Simulation summary

formula  space group  case  method  volume [Å³ per atom]
YOI  R-3m, #166  -2.4% biaxial strain in the (0001) plane  r2SCAN+D3(BJ)  22.6